{"compound": "Sn2Ru", "space_group": "I4/mcm, #140", "method": "DFT-PBEsol", "unit cell volume [Å³]": 230.7, "number of formula units Z": 4}
{"compound": "W2CaSrO8", "space_group": "I-4, #82", "method": "DFT-PBE", "conventional cell volume [Å³]": 345.7, "number of atoms in the cell": 24}
{"compound": "PbNiLuLi", "space_group": "F-43m, #216", "method": "LAK", "cell volume V [Å³]": 288.9, "number of formula units Z": 4, "volume per atom [Å³]": 18.06}
{"compound": "IrNi2Ta", "space_group": "Cmcm, #63", "method": "DFT-r2SCAN", "conventional cell volume (16 atoms) [Å³]": 208.2, "volume per atom [Å³]": 13.01}
{"compound": "PbTl2Se2", "space_group": "R-3m, #166", "method": "r²SCAN+rVV10", "volume of the unit cell (hexagonal axes) [Å³]": 456.9, "number of formula units Z": 3, "volume per atom [Å³]": 30.46}
{"compound": "Ga2In2AsSb3", "space_group": "Pmm2, #25", "method": "N12", "unit-cell volume [Å³]": 239.9, "number of formula units Z": 1, "volume per atom [Å³]": 29.99}
{"compound": "CaGeIn4Se8", "space_group": "R3m", "method": "DFT-r2SCAN", "unit-cell volume (hexagonal axes, Z = 3) [Å³]": 1168}
{"compound": "Mn2La2BaO7", "space_group": "Cmcm, #63", "method": "PBE+U", "unit cell volume (48 atoms) [Å³]": 663.8, "volume per atom [Å³]": 13.83}
{"compound": "SbAsN6", "space_group": "R3, #146", "method": "r²SCAN-L", "unit cell volume (hexagonal axes) [Å³]": 284.8, "number of atoms in the cell": 24}
{"compound": "Zn2CdO3", "space_group": "Immm, #71", "method": "PET-OMat-S (machine-learned potential)", "unit cell volume (Z = 2) [Å³]": 137.0, "volume per atom [Å³]": 11.42}
{"compound": "Al3Ir4W", "space_group": "P4/mmm, #123", "method": "DFT-r2SCAN", "conventional cell volume (8 atoms) [Å³]": 109.9}
{"compound": "CuYSSe", "space_group": "Cmm2, #35", "method": "DFT-HSE06", "volume of the conventional unit cell [Å³]": 351.6, "number of atoms in the cell": 16, "volume per atom [Å³]": 21.97}